| Crystal | Space group | Theory | Remark | Total magnetic moment [μB per formula unit] |
|---|---|---|---|---|
| CrMn2Co | P4/mmm | DFT (r2SCAN) | doubtful | 5.02 |
| monoclinic Rb$_2$Cu$_2$ZrS$_4$ | C2/m, no. 12 | r2SCAN+rVV10 | - | 0.00 |
| LiAlSe2 | I-42d | r2SCAN+rVV10 | - | 0.00 |
| Sr2WO4(O2) | P21/c | hybrid DFT (HSE06) | - | 0.00 |
| monoclinic Ra$_2$TcF$_8$ | C2/m, no. 12 | DFT (r2SCAN) | - | 3.00 |
| CrTa2O7 | Cm | PBE+U | another spin order may be lower | 2.0 |
| tetragonal Cu$_2$Co$_2$PtNi | P4/mmm, no. 123 | OFR2 | another spin order may be lower | 4.18 |
| NiAu2ZrO4 | C2/c | r2SCAN+U | - | 0.00 |